DFT results

HSE03 gives Sr3LiIn2 (space group #10) a cell volume (Z = 1) of 209.0 Å³. DFT-LDA predicts that Mg4CuSi (space group #97) has a cell volume of 212.0 Å³, a number of formula units Z of 2 and a volume per atom of 17.67 Å³. DFT-LDA predicts that SrLaYAg (space group #99) has a cell volume (Z = 1) of 119.6 Å³. HISS predicts that NaLi3Be2TeS3 (space group #8) has a cell volume of 368.5 Å³ and a number of formula units Z of 2. MACE-MPA-0 (machine-learned potential) predicts that MgCd2Zn3Se6 (space group P3m1) has a cell volume of 316.5 Å³ and a number of formula units Z of 1. DFT (PBEsol) predicts that CrMn2Ni (space group Fm-3m) (remark: doubtful) has a cell volume (16 atoms) of 179.9 Å³ and a volume per atom of 11.25 Å³. r²SCAN+rVV10 predicts that Mg4HgO5 (space group P63/mmc) has a cell volume of 213.8 Å³ and a number of formula units Z of 2. DFT (PBEsol) predicts that CoIr (space group #123) has a cell volume of 24.33 Å³ and a number of atoms in the cell of 2. PBE+U gives Na4MnF7 (space group #119) a cell volume (24 atoms) of 371.0 Å³ and a volume per atom of 15.46 Å³. DFT-LDA gives Al3B3N5P (space group Amm2) a cell volume (Z = 2) of 263.6 Å³. MS2 gives K3Cl2Br (space group #187) a cell volume (6 atoms) of 196.4 Å³. r2SCAN meta-GGA gives rutile-type cobalt difluoride a cell volume (Z = 2) of 69.30 Å³. DFT-LDA predicts that Ba6NiAu (space group P-31c) has a cell volume of 707.3 Å³ and a number of atoms in the cell of 16. r2SCAN meta-GGA gives Cu2TlAlS4 (space group #121) a cell volume (16 atoms) of 323.1 Å³. DFT (PBE) predicts that NbRu2Al (space group #123) has a cell volume (Z = 1) of 59.16 Å³. HSE06 hybrid DFT predicts that Ag2FeVS4 (space group Amm2) (remark: not the ground state) has a cell volume (32 atoms) of 698.5 Å³.